DFT results

r2SCAN predicts that the yttrium manganese iridium silicide Y2MnIr3Si4 [P-4m2] has a sizes of spin moments (with spin-orbit coupling, Mn) of 3.29 μB.
r2SCAN predicts that the Ca-Ir compound Ca2Ir [Fm-3m] has a bulk modulus of 51 GPa.
r2SCAN predicts that KPu2F6 [I4/mmm] has a states at Fermi level with spin-orbit coupling of 0.88 per eV per atom.
r2SCAN predicts that Ca(SCN)2·4H2O [P3_221] has a refractive indices for light polarised (across c) of 1.638 and a refractive indices for light polarised (along c) of 1.633.
r2SCAN+rVV10 predicts that CrO2(101) [P4_2/mnm]/LaB6(111) [Pm-3m] has a work of separation of 2.21 J/m², a shortest distance across of 1.40 Å and a contact potential of 2.08 eV.
r2SCAN gives the chromium zinc gallium carbide Cr4ZnGaC2 [P-6m2] a states at the Fermi level per eV per atom of its element (Cr 3d) of 0.45, a states at the Fermi level per eV per atom of its element (Zn 3d) of 0.006, a states at the Fermi level per eV per atom of its element (Ga 4s) of 0.009, a states at the Fermi level per eV per atom of its element (Ga 4p) of 0.11 and a states at the Fermi level per eV per atom of its element (C 2p) of 0.094.
r2SCAN gives Cr5B2P [I4/mcm] a plasma frequency of 2.81 eV, a rms Fermi velocity of 2.18 ×10⁵ m/s, a resistivity times mean free path of 14.8 ×10⁻¹⁶ Ω m², a lowest plasma frequency of 2.70 eV, a highest plasma frequency of 2.86 eV and a resistivity times mean free path along best axis of 14.4 ×10⁻¹⁶ Ω m².
r2SCAN predicts that ErBO3 [C2/c] has an electron density of states mass of 2.1 m_e, an effective density of conduction states at 300 K of 7.7e+19 per cm³, a distance to the next conduction band of 0.16 eV, a hole mass of 3.4 m_e, a hole density of states mass of 7.9 m_e and an effective density of valence states at 300 K of 5.6e+20 per cm³.